C15 Au2Na
functional: PBEsol + spin-orbit coupling
phonon energy below which half of the resistivity at 77 K lies: 7.7 meV

intermetallic Y2Ru (I4/mcm, tetragonal)
functional: DFT-r2SCAN
phonon energy below which half of the resistivity at 77 K lies: 10 meV

Heusler InCu2Sc
functional: DFT-r2SCAN
phonon energy below which half of the resistivity at 77 K lies: 10 meV

intermetallic BaSr2Al2Sn2 (Immm, orthorhombic)
functional: DFT-r2SCAN
phonon energy below which half of the resistivity at 77 K lies: 13 meV

intermetallic LaIrIn5 (P4/mmm, tetragonal)
functional: DFT-r2SCAN
phonon energy below which half of the resistivity at 77 K lies: 10 meV

calcium nickel palladium boride Ca3Ni6PdB2 (R-3m, rhombohedral)
functional: DFT-r2SCAN
phonon energy below which half of the resistivity at 77 K lies: 18 meV

intermetallic Pt2Al3 (P-3m1, trigonal)
functional: PBEsol + spin-orbit coupling
phonon energy below which half of the resistivity at 77 K lies: 13 meV